Simulation summary

## CuFePO$_{4}$ (Pnma)
PBE+U results
conventional cell volume: 386.4 Å³
number of formula units Z: 4